First-principles data

When Zr₂NbRu intermetallic (space group No. 123) is calculated with DFT-r2SCAN, the nearest neighbours (Zr–Ru) is 2.82 Å and the nearest neighbours (Zr–Nb) is 3.00 Å. We ran DFT-r2SCAN on gold tin bismuth antimonide (Au₃Sn₆BiSb₂) (space group No. 12) (under uniaxial strain of +0.75% in the [001] direction) (remark: without LO-TO splitting) and found that its highest zone-center phonon is 123 cm⁻¹. We ran DFT-r2SCAN on Ca₂Ag₂In intermetallic (space group No. 71) and found that its permittivity at 633 nm (ε1) is -12 and its permittivity at 633 nm (ε2) is 9.3. We ran DFT-PBEsol on Zn₂STe (space group No. 156) (under biaxial strain of +2.4% in the (112̄0) plane) and found that its calculated band gap is 0.00 eV. In the lab, unstrained ZnS0.5Te0.5 (alloy) shows a band gap of 2.36 eV. When a Pm3̄n V₃Si (110) contact on I4̄2d AgGaSe₂ (110) is calculated with r2SCAN+rVV10 with HSE06 band edges (remark: this method failed a lab check: a barrier's change between two metals on one substrate), the electron barrier is 0.42 eV and the hole barrier is 0.97 eV. When MgPb2I6 (space group C2/m) (-1.5% uniaxial strain along [010]) is calculated with HSE06+D3(BJ), the calculated smallest direct gap is 3.221 eV, the energy relative to the unstrained cell is 0.751 meV/atom and the uniaxial stress, positive in tension is -0.416 GPa. We ran optPBE-vdW on zirconium selenide (Zr₂Se) (space group No. 194) and found that its lowest optical phonon at the zone centre (negative if imaginary) is 81.88 cm⁻¹. We ran r2SCAN+rVV10 shifted to the HSE06 gap on Ca4BiSbS (space group Cmcm) and found that its refractive index at 589 nm (along a) is 4.07, its refractive index at 589 nm (along b) is 3.51 and its refractive index at 589 nm (along c) is 4.07. When La₅Mg₄Al intermetallic (space group No. 123) is calculated with DFT-r2SCAN, the magnetic moment is 0.04 μB per atom. When TiSiC₂ (space group No. 186) (at a pressure of 5 GPa) is calculated with DFT-r2SCAN, the lowest optical phonon at the zone centre (negative if imaginary) is 105.0 cm⁻¹, the mean lattice thermal conductivity at 300 K is 88.42 W/(m K), the lattice thermal conductivity across the c axis at 300 K is 105.3 W/(m K), the lattice thermal conductivity along the c axis at 300 K is 54.60 W/(m K) and the mean lattice thermal conductivity at 300 K with a single isotope of each element is 95.18 W/(m K). We ran Boltzmann equation in r2SCAN on MgGeP₂ (space group No. 122) and found that its share of the lattice thermal conductivity that is tunnelling between modes at 300 K by the Boltzmann equation in r2SCAN is 0.93 %, its ratio of the best direction's lattice thermal conductivity to the worst's at 300 K by the Boltzmann equation in r2SCAN is 1.14, its lattice thermal conductivity in its worst direction at 300 K by the Boltzmann equation in r2SCAN is 22.61 W/(m K), its mean width of the phonons, as a share of their frequency, at 300 K by the Boltzmann equation in r2SCAN is 0.67 % and its mean lattice thermal conductivity at 300 K by the Boltzmann equation in r2SCAN is 23.69 W/(m K). When MgTl2SeSTe2 (space group P1) is calculated with HLE17, the calculated smallest direct gap is 0.723 eV. When a random alloy of Zr0.875Ti0.125O2 (space group P21/c) is calculated with DFT-r2SCAN, the volume is 11.6 Å³ per atom. We ran PET-OMat-S (machine-learned potential) on ZrTiFe₂Ir₂Si₂ (space group No. 115) (remark: without LO-TO splitting) and found that its highest zone-center phonon is 379 cm⁻¹. We ran DFT-r2SCAN on SrAsF₅ (space group No. 57) and found that its elastic constant (C44) is 34.6 GPa, its elastic constant (C55) is 29.1 GPa and its elastic constant (C66) is 13.1 GPa. When SrCa2Ag2Ge2 (space group R-3m) is calculated with DFT-r2SCAN, the nearest neighbours (Ag–Ge) is 2.72 Å, the nearest neighbours (Ca–Ge) is 2.99 Å and the nearest neighbours (Sr–Ag) is 3.44 Å.